{"compound": "ScCo2Sn", "space_group": "No. 123", "system": "P4/mmm order with 67% unlike pairs", "method": "DFT-LDA", "remark": "doubtful", "energy relative to the Fm-3m ordering [meV atom⁻¹]": 101.8}